Within DFT-r2SCAN, Zn2AgBO4 (101) in I-4 (remark: may be polar) is found to have a surface energy of 0.84 J/m2. rutile ZnF2 in P42/mnm was studied in r²SCANh, where its electronic permittivity equals 2.33. Within r²SCAN+U, CrF2 in P21/c is found to have an elastic constant (C44) of 68.0 GPa, an elastic constant (C55) of 22.6 GPa, an elastic constant (C66) of 22.9 GPa, an elastic constant (C15) of -8.8 GPa, an elastic constant (C25) of 0.5 GPa and an elastic constant (C35) of -20.3 GPa. Within HSE06 with spin–orbit coupling, AgBiOS in P4/nmm is found to have a undoped Seebeck coefficient with scattering by density of states (600 K) of -903 μV/K and a undoped Seebeck coefficient with scattering by density of states (900 K) of -604 μV/K. Within MACE-MPA-0 (machine-learned potential), MnCr2Ti in F-43m is found to have a longitudinal speed of sound in a polycrystal of 6.138 km/s, a transverse speed of sound in a polycrystal of 2.911 km/s and an elastic Debye temperature of 419.5 K. hexagonal LiBH4 in P6_3mc was studied in DFT-r2SCAN, where its quadrupole coupling size (B) equals 0.150 MHz and its highest NQR line (B) equals 0.075 MHz. Within r²SCAN+rVV10, Y5Sb3 in Pnma is found to have a mean Bader charge (Y) of 1.31 e and a mean Bader charge (Sb) of -2.11 e. YSc3As4 in Cmmm was studied in DFT-HSE06, where its calculated band gap equals 0.00 eV.